Simulation summary

Ba2S3 (I41md) | r2SCAN+rVV10 | mean Bader atomic volume of barium 26.1 Å³ | mean Bader atomic volume of sulfur 30.0 Å³
PdAuBr4 (P-1) | r2SCAN+rVV10 | mean Bader atomic volume of palladium 18.6 Å³ | mean Bader atomic volume of gold 24.6 Å³ | mean Bader atomic volume of bromine 30.5 Å³
Zr5C4 (R-3m) | r2SCAN | mean Bader atomic volume of zirconium 14.3 Å³ | mean Bader atomic volume of carbon 14.9 Å³
Ce2O(CN2)2 (C2/c) | r2SCAN | mean Bader atomic volume of cerium 17.8 Å³ | mean Bader atomic volume of carbon 5.8 Å³ | mean Bader atomic volume of oxygen 12.8 Å³ | mean Bader atomic volume of nitrogen 15.4 Å³
FeSnSbO6 (P-31c) | r2SCAN+U | mean Bader atomic volume of iron 8.1 Å³ | mean Bader atomic volume of tin 9.8 Å³ | mean Bader atomic volume of antimony 8.9 Å³ | mean Bader atomic volume of oxygen 12.6 Å³
Cs2RaP2O6 (R-3m) | r2SCAN | mean Bader atomic volume of cesium 35.3 Å³ | mean Bader atomic volume of radium 28.8 Å³ | mean Bader atomic volume of phosphorus 5.5 Å³ | mean Bader atomic volume of oxygen 18.3 Å³
Ba2PtAu6Zn (C2/m) | r2SCAN | mean Bader atomic volume of barium 26.9 Å³ | mean Bader atomic volume of platinum 24.1 Å³ | mean Bader atomic volume of gold 25.2 Å³ | mean Bader atomic volume of zinc 14.2 Å³
EuOs4B4 (P42/n) | r2SCAN | mean Bader atomic volume of europium 17.2 Å³ | mean Bader atomic volume of osmium 16.4 Å³ | mean Bader atomic volume of boron 8.0 Å³